With r2SCAN + spin-orbit coupling, we obtain for valence-band holes in pyrostilpnite (Ag$_{3}$SbS$_{3}$) a Seebeck coefficient S at T = 600 K and doping concentration 1e+18 cm⁻³ of 720 uV/K, a Seebeck coefficient S at T = 600 K and doping concentration 1e+19 cm⁻³ of 522 uV/K, a Seebeck coefficient S at T = 600 K and doping concentration 1e+20 cm⁻³ of 324 uV/K and a Seebeck coefficient S at T = 600 K and doping concentration 1e+21 cm⁻³ of 132 uV/K.
With DFT (r2SCAN), we obtain for Tm$_{3}$O$_{4}$Cl (space group Cmcm) an average electron effective mass of 0.46 m0.